Computed values

Crystal & Symmetry & Functional & Direct-transition absorption onset at α = 1 × 10⁴ cm⁻¹ [eV] & Calculated onset–gap separation (E$_{onset}$ − E$_{gap}$) [eV] & Direct-transition absorption onset at α = 10 × 10⁴ cm⁻¹ [eV] & α$_{dir}$(589 nm) [per μm] & Theoretical maximum power conversion efficiency of a 0.5 μm thick solar cell from direct absorption [%] \\
\hline
orthorhombic Ba$_4$InNbO$_8$ & No. 65 & r²SCAN shifted to the HSE06 gap & 4.92 & 0.32 & 5.14 & 0.00 & 0.0 \\
Gd2VO4(AsO4) & I-4m2 & r²SCAN shifted to the HSE06 gap & 5.11 & 0.06 & 5.41 & 0.00 & 0.0 \\
orthorhombic TlNpF$_5$ & No. 71 & r²SCAN shifted to the HSE06 gap & 4.67 & 0.65 & 6.39 & 0.00 & 0.0 \\
orthorhombic NiWO(PO$_4$)$_2$ & No. 62 & r²SCAN+U shifted to the HSE06 gap & 3.25 & 0.15 & 3.84 & 0.00 & 2.2 \\